Calculated properties

r2SCAN meta-GGA gives trigonal Hf<sub>3</sub>Mn<sub>8</sub>Al (P3m1) a calculated band gap of 0.00 eV.

r2SCAN meta-GGA gives orthorhombic Rh<sub>2</sub>IrZn<sub>8</sub> (Immm) an optical dielectric constant (real part, 633 nm) of -2.8 and an optical dielectric constant (imaginary part, 633 nm) of 17.

r2SCAN with HSE06 band edges gives the point defect Sn<sub>In</sub> in tetragonal InAlN<sub>2</sub> (I-42d) (chemical potentials set by the host's decomposition products) a defect formation energy E^f for a mid-gap Fermi level of -0.48 eV.

DFT (PBEsol) predicts that tetragonal TaZnSi<sub>2</sub> (P4/mmm) (fixed TaZnAl<sub>2</sub> cell) has a mean density of states in a window of roughly ±0.2 eV centred on E<sub>F</sub> of 0.636 states/eV per atom, a free-carrier plasma energy averaged over all directions of 7.316 eV, a ħω_p,ab of 7.053 eV, a Drude plasma frequency for light polarized along c of 7.814 eV, a product of resistivity and electron mean free path, averaged over directions of 6.857 10⁻¹⁶ Ω m² and a ρλ figure of merit for basal-plane transport of 7.324 10⁻¹⁶ Ω m².

r2SCAN meta-GGA gives cubic Lu<sub>3</sub>YO<sub>6</sub> (Ia-3) an elastic shear modulus of 73 GPa and a Young's modulus (Y) of 189 GPa.

HSE06 hybrid DFT gives triclinic BaZn<sub>2</sub>(BO<sub>3</sub>)<sub>2</sub> (P-1) an optical dielectric constant of 2.80, a refractive index of 1.67, a Δn of 0.099, a reflectance in the transparent region below the gap of 0.064 and a clamped-ion polarisability of 13.2 Å³ per formula unit.

r2SCAN+rVV10 predicts that a free-standing 2D crystal of rhombohedral MgNi<sub>3</sub>F<sub>8</sub> (R-3m) (layer number N = 1) has a cleavage energy of 0.31 J m-2.

r2SCAN meta-GGA gives trigonal CdMnPoO<sub>6</sub> (P-31c) an E_above_hull of 82 meV per atom, an E<sub>coh</sub> of 3.88 eV per atom, a ρ of 6.97 g/cm^3 and a formation energy with SOC of -1.191 eV per atom.

r2SCAN meta-GGA gives tetragonal CsLiHgS<sub>2</sub> (I-4m2) an enthalpy of formation of -1.05 eV per atom.

r2SCAN meta-GGA predicts that Mo2SbS2 (P21/m) has an enthalpy of formation of -0.61 eV per atom.

r2SCAN+SOC predicts that electron transport in tetragonal Ag<sub>2</sub>CdGeTe<sub>4</sub> (I-4) (remark: The undoped crystal's own electrons and holes change the coefficient by 10 μV/K or more up to 10¹⁸ per cm³ at 600 K and up to 10¹⁹ at 900 K, and the second set's often at heavier doping and lower temperature too. Those values hang on the gap, and on giving electrons and holes the same relaxation time. r2SCAN usually makes a gap too narrow. HSE06 gives these bands a gap of 0.61 eV) has a (PF/τ)_max (300 K) of 4.2 ×10¹⁰ W/(m K² s), a (PF/τ)_max (600 K) of 12 ×10¹⁰ W/(m K² s) and a (PF/τ)_max (900 K) of 21 ×10¹⁰ W/(m K² s).

r2SCAN meta-GGA predicts that trigonal Ag<sub>3</sub>B<sub>2</sub> (P-3) has a ρ of 8.70 g/cm^3, a ΔE vs. competing phases of 93 meV per atom, an E<sub>coh</sub> of 4.11 eV per atom and a D(E<sub>F</sub>) of 0.17 per eV per atom.

r2SCAN meta-GGA predicts that BaZn2Si2O7 (Cmcm) has a Kurtz–Perry effective second-harmonic generation coefficient d<sub>KP</sub> of 0.00 pm/V and a maximum SHG coefficient d for parallel pump and harmonic polarizations of 0.00 pm/V.

r2SCAN+U predicts that the (100) face of orthorhombic gallium ferrite (Pna2<sub>1</sub>) (outermost layer O (out of 3 O), subsurface 2 O (out of 3 O) and Fe<sub>2</sub>Ga<sub>2</sub>O<sub>3</sub>) has a position of filled surface states above the valence band edge of 0.56 eV, an empty surface state depth below E<sub>C</sub> of 1.25 eV and an average surface stress (f<sub>xx</sub> + f<sub>yy</sub>)/2 (positive in tension) of 2.2 N/m.

r2SCAN meta-GGA predicts that Sr2Rh3ZnSn4 (P-4m2) has a Bader partial charge averaged over Sr sites of 1.41 e, a Bader partial charge averaged over Rh sites of -1.03 e, a Bader partial charge averaged over Zn sites of -0.06 e and a Bader partial charge averaged over Sn sites of 0.08 e.

DFT-LDA predicts that cubic MnRuRhGe (F-43m) has an enthalpy of formation of -0.22 eV per atom.